Simulation summary

(110)-oriented Ti<sub>2</sub>Co surface in Fd-3m, terminated by Ti<sub>3</sub>Co<sub>2</sub> over Ti<sub>2</sub>Co by r²SCAN → E<sub>vac</sub> − E<sub>F</sub> 3.8 eV